Computed values

Sr2FeAl3O8 in P21, No. 4, at a temperature of 600 K by r²SCAN+U → cubic anharmonicity of the forces at classical thermal amplitudes as a percentage of the harmonic term 22, percentage of the inverse lifetime of heat-carrying phonons due to four-phonon collisions 18, percentage of lattice thermal conductivity from wave-like tunnelling 47
ordered Hf0.5Ti0.5S2 in C2/m, No. 12, at a temperature of 300 K by r²SCAN+rVV10 → cubic anharmonicity of the forces at classical thermal amplitudes as a percentage of the harmonic term 17, percentage of the inverse lifetime of heat-carrying phonons due to four-phonon collisions 14, percentage of lattice thermal conductivity from wave-like tunnelling 7
CuPt-ordered Ga2AsP in R3m, at 300 K by r2SCAN → cubic anharmonicity of the forces at classical thermal amplitudes as a percentage of the harmonic term 15, percentage of the inverse lifetime of heat-carrying phonons due to four-phonon collisions 8, percentage of lattice thermal conductivity from wave-like tunnelling 0.00
Ca2MgMoO6 in P21/c, at 300 K by r2SCAN → cubic anharmonicity of the forces at classical thermal amplitudes as a percentage of the harmonic term 15, percentage of the inverse lifetime of heat-carrying phonons due to four-phonon collisions 9, percentage of lattice thermal conductivity from wave-like tunnelling 12
RbIO4 in I41/a, at 300 K by r2SCAN → cubic anharmonicity of the forces at classical thermal amplitudes as a percentage of the harmonic term 18, percentage of the inverse lifetime of heat-carrying phonons due to four-phonon collisions 17, percentage of lattice thermal conductivity from wave-like tunnelling 22
In2Ga3P3S3 in Pmm2, No. 25, at a temperature of 300 K by r2SCAN → cubic anharmonicity of the forces at classical thermal amplitudes as a percentage of the harmonic term 17, percentage of the inverse lifetime of heat-carrying phonons due to four-phonon collisions 26, percentage of lattice thermal conductivity from wave-like tunnelling 1
GeP in R3m, at 300 K by r²SCAN+rVV10 → cubic anharmonicity of the forces at classical thermal amplitudes as a percentage of the harmonic term 15, percentage of the inverse lifetime of heat-carrying phonons due to four-phonon collisions 8, percentage of lattice thermal conductivity from wave-like tunnelling 0.00
BaBi6O4(PO4)4 in P-1, at 300 K by r2SCAN → cubic anharmonicity of the forces at classical thermal amplitudes as a percentage of the harmonic term 13, percentage of the inverse lifetime of heat-carrying phonons due to four-phonon collisions 19, percentage of lattice thermal conductivity from wave-like tunnelling 45